First-principles data

Formula & Space group & Method & Result \\
\hline
tetragonal Cs2NbI4F2 & I4/mmm & r2SCAN+rVV10 & field gradient Vzz (Cs) -1.58 ×10²¹ V/m²; field gradient's asymmetry (Cs) 0.00; quadrupole coupling size (Cs) 0.131 MHz; highest NQR line (Cs) 0.028 MHz; field gradient Vzz (Nb) -12.3 ×10²¹ V/m²; field gradient's asymmetry (Nb) 0.00 \\
orthorhombic BaAgZn2 & Pmmn & r²SCAN & field gradient Vzz (Ba) 5.42 ×10²¹ V/m²; field gradient's asymmetry (Ba) 0.98; quadrupole coupling size (Ba) 31.0 MHz; highest NQR line (Ba) 17.8 MHz; field gradient Vzz (Ag) 7.54 ×10²¹ V/m²; field gradient's asymmetry (Ag) 0.12 \\
trigonal NaPbAlF6 & P-31c & r²SCAN & field gradient Vzz (Al) 0.091 ×10²¹ V/m²; field gradient's asymmetry (Al) 0.00; quadrupole coupling size (Al) 0.323 MHz; highest NQR line (Al) 0.097 MHz; field gradient Vzz (F) 6.99 ×10²¹ V/m²; field gradient's asymmetry (F) 0.36 \\
monoclinic YScBrCl2 & C2/m & r2SCAN+rVV10 & field gradient Vzz (Br) -6.53 ×10²¹ V/m²; field gradient's asymmetry (Br) 0.86; quadrupole coupling size (Br) 48.7 MHz; highest NQR line (Br) 27.2 MHz \\
monoclinic Sr2WMoO6 & P2_1/c & r2SCAN+U & field gradient Vzz (Mo) 2.59 ×10²¹ V/m²; field gradient's asymmetry (Mo) 0.29; quadrupole coupling size (Mo) 1.38 MHz; highest NQR line (Mo) 0.406 MHz \\
orthorhombic CsTl2Bi & Pmmn & r2SCAN+rVV10 & field gradient Vzz (Bi) -19.6 ×10²¹ V/m²; field gradient's asymmetry (Bi) 0.47; quadrupole coupling size (Bi) 200 MHz; highest NQR line (Bi) 32.7 MHz \\
hexagonal SrAuBi & P6_3/mmc & r2SCAN+rVV10 & field gradient Vzz (Sr) 0.55 ×10²¹ V/m²; field gradient's asymmetry (Sr) 0.00; quadrupole coupling size (Sr) 4.08 MHz; highest NQR line (Sr) 0.680 MHz; field gradient Vzz (Bi) -57.3 ×10²¹ V/m²; field gradient's asymmetry (Bi) 0.00 \\
orthorhombic La3Rh2Zn2Si4 & Immm & r²SCAN & field gradient Vzz (Rh) 13.8 ×10²¹ V/m²; field gradient's asymmetry (Rh) 0.32; field gradient Vzz (Zn) -3.69 ×10²¹ V/m²; field gradient's asymmetry (Zn) 0.09; quadrupole coupling size (Zn) 10.9 MHz; highest NQR line (Zn) 3.26 MHz \\
monoclinic TlMgSbTe3 & P2_1/m & r2SCAN+rVV10 & field gradient Vzz (Sb) -4.86 ×10²¹ V/m²; field gradient's asymmetry (Sb) 0.41; quadrupole coupling size (Sb) 63.9 MHz; highest NQR line (Sb) 18.6 MHz \\
tetragonal Ni5InSe & P4/mmm & r²SCAN & field gradient Vzz (In) -2.48 ×10²¹ V/m²; field gradient's asymmetry (In) 0.00; quadrupole coupling size (In) 46.2 MHz; highest NQR line (In) 7.70 MHz; field gradient Vzz (Se) 5.04 ×10²¹ V/m²; field gradient's asymmetry (Se) 0.00 \\
monoclinic C7H14BiNO2S2 & P2_1 & r2SCAN+rVV10 & field gradient Vzz (N) -7.68 ×10²¹ V/m²; field gradient's asymmetry (N) 0.08; quadrupole coupling size (N) 3.80 MHz; highest NQR line (N) 2.92 MHz; field gradient Vzz (Bi) 58.1 ×10²¹ V/m²; field gradient's asymmetry (Bi) 0.65 \\
ScZrGe4 & Amm2 & r²SCAN & field gradient Vzz (Sc) -0.72 ×10²¹ V/m²; field gradient's asymmetry (Sc) 0.55; quadrupole coupling size (Sc) 3.82 MHz; highest NQR line (Sc) 0.792 MHz; field gradient Vzz (Zr) -1.82 ×10²¹ V/m²; field gradient's asymmetry (Zr) 0.08 \\
Na2CeI6 & R-3 & r2SCAN+rVV10 & field gradient Vzz (I) 9.95 ×10²¹ V/m²; field gradient's asymmetry (I) 0.06; quadrupole coupling size (I) 165 MHz; highest NQR line (I) 49.6 MHz \\
cubic Zr3Co6Ga2 & Im-3m & r²SCAN & field gradient Vzz (Zr) 1.69 ×10²¹ V/m²; field gradient's asymmetry (Zr) 0.00; quadrupole coupling size (Zr) 7.20 MHz; highest NQR line (Zr) 2.16 MHz; field gradient Vzz (Co) -1.45 ×10²¹ V/m²; field gradient's asymmetry (Co) 0.15 \\
C15H15NO & P21 & r2SCAN+rVV10 & field gradient Vzz (O) 16.2 ×10²¹ V/m²; field gradient's asymmetry (O) 0.96; quadrupole coupling size (O) 10.0 MHz; highest NQR line (O) 2.67 MHz; field gradient Vzz (N) -6.74 ×10²¹ V/m²; field gradient's asymmetry (N) 0.79 \\
La3AlSn2 & Pnma & r²SCAN & field gradient Vzz (Al) -1.75 ×10²¹ V/m²; field gradient's asymmetry (Al) 0.16; quadrupole coupling size (Al) 6.20 MHz; highest NQR line (Al) 1.85 MHz \\
orthorhombic HfCuZn2 & Cmcm & r²SCAN & field gradient Vzz (Hf) 4.98 ×10²¹ V/m²; field gradient's asymmetry (Hf) 0.79; quadrupole coupling size (Hf) 405 MHz; highest NQR line (Hf) 81.1 MHz; field gradient Vzz (Cu) 1.18 ×10²¹ V/m²; field gradient's asymmetry (Cu) 0.03 \\
orthorhombic Am2Pd2Zn & Immm & r²SCAN & field gradient Vzz (Pd) -10.4 ×10²¹ V/m²; field gradient's asymmetry (Pd) 0.96; quadrupole coupling size (Pd) 166 MHz; highest NQR line (Pd) 44.1 MHz; field gradient Vzz (Zn) 6.61 ×10²¹ V/m²; field gradient's asymmetry (Zn) 0.94 \\
triclinic C17H12ClNO & P-1 & r2SCAN+rVV10 & field gradient Vzz (O) -13.0 ×10²¹ V/m²; field gradient's asymmetry (O) 0.74; quadrupole coupling size (O) 8.02 MHz; highest NQR line (O) 2.22 MHz; field gradient Vzz (N) -4.32 ×10²¹ V/m²; field gradient's asymmetry (N) 0.66 \\
CaScIr & P4/nmm & r²SCAN & field gradient Vzz (Ca) 0.12 ×10²¹ V/m²; field gradient's asymmetry (Ca) 0.00; quadrupole coupling size (Ca) 0.116 MHz; highest NQR line (Ca) 0.025 MHz; field gradient Vzz (Sc) 0.67 ×10²¹ V/m²; field gradient's asymmetry (Sc) 0.00 \\
trigonal BaRhAsO6 & P312 & r²SCAN & field gradient Vzz (As) 1.65 ×10²¹ V/m²; field gradient's asymmetry (As) 0.13; quadrupole coupling size (As) 12.4 MHz; highest NQR line (As) 6.22 MHz; field gradient Vzz (O) 8.36 ×10²¹ V/m²; field gradient's asymmetry (O) 0.99 \\
trigonal NaTl3(SeO4)2 & P-3m1 & r²SCAN & field gradient Vzz (Na) -0.088 ×10²¹ V/m²; field gradient's asymmetry (Na) 0.00; quadrupole coupling size (Na) 0.221 MHz; highest NQR line (Na) 0.111 MHz; field gradient Vzz (Se) -2.41 ×10²¹ V/m²; field gradient's asymmetry (Se) 0.00 \\
Y2MnGe2 & C2/m & r²SCAN & field gradient Vzz (Mn) 1.57 ×10²¹ V/m²; field gradient's asymmetry (Mn) 0.75; quadrupole coupling size (Mn) 12.5 MHz; highest NQR line (Mn) 3.44 MHz \\
LaRuGeO & P4/nmm & r2SCAN+rVV10 & field gradient Vzz (La) 4.60 ×10²¹ V/m²; field gradient's asymmetry (La) 0.00; quadrupole coupling size (La) 22.9 MHz; highest NQR line (La) 4.91 MHz; field gradient Vzz (Ru) 8.57 ×10²¹ V/m²; field gradient's asymmetry (Ru) 0.00 \\
1T-VSeS & P3m1 & r2SCAN+rVV10 & field gradient Vzz (V) -3.88 ×10²¹ V/m²; field gradient's asymmetry (V) 0.00; quadrupole coupling size (V) 4.88 MHz; highest NQR line (V) 1.05 MHz; field gradient Vzz (Se) -12.8 ×10²¹ V/m²; field gradient's asymmetry (Se) 0.00 \\
hexagonal MnTa4S8 & P6_3/mmc & r²SCAN & field gradient Vzz (Mn) -2.59 ×10²¹ V/m²; field gradient's asymmetry (Mn) 0.03; quadrupole coupling size (Mn) 20.7 MHz; highest NQR line (Mn) 6.21 MHz \\
monoclinic BaAgN & C2/m & r2SCAN+rVV10 & field gradient Vzz (Ag) 11.3 ×10²¹ V/m²; field gradient's asymmetry (Ag) 0.10; field gradient Vzz (Ba) -10.3 ×10²¹ V/m²; field gradient's asymmetry (Ba) 0.52; quadrupole coupling size (Ba) 58.8 MHz; highest NQR line (Ba) 30.7 MHz \\
rhombohedral Ti2MnPtSb2 & R3m & r²SCAN & field gradient Vzz (Mn) 0.02 ×10²¹ V/m² \\
BaCaAu2 & Amm2 & r²SCAN & field gradient Vzz (Ba) 0.21 ×10²¹ V/m²; quadrupole coupling size (Ba) 1.21 MHz; highest NQR line (Ba) 0.628 MHz; field gradient Vzz (Ca) 1.15 ×10²¹ V/m²; field gradient's asymmetry (Ca) 0.26 \\
monoclinic caustic soda & P2_1/m & r2SCAN+rVV10 & field gradient Vzz (Na) 0.87 ×10²¹ V/m²; field gradient's asymmetry (Na) 0.03; quadrupole coupling size (Na) 2.19 MHz; highest NQR line (Na) 1.09 MHz; field gradient Vzz (O) 13.9 ×10²¹ V/m²; field gradient's asymmetry (O) 0.02 \\
SrZnOSe & Cmc21 & r²SCAN & field gradient Vzz (Sr) 7.09 ×10²¹ V/m²; field gradient's asymmetry (Sr) 0.90; quadrupole coupling size (Sr) 52.3 MHz; highest NQR line (Sr) 8.11 MHz; field gradient Vzz (Zn) -7.01 ×10²¹ V/m²; field gradient's asymmetry (Zn) 0.31 \\
FeNiSb6 & C2/m & r²SCAN & field gradient Vzz (Fe) -1.43 ×10²¹ V/m²; field gradient's asymmetry (Fe) 0.22; field gradient Vzz (Ni) -1.95 ×10²¹ V/m²; field gradient's asymmetry (Ni) 0.36; quadrupole coupling size (Ni) 7.65 MHz; highest NQR line (Ni) 3.91 MHz \\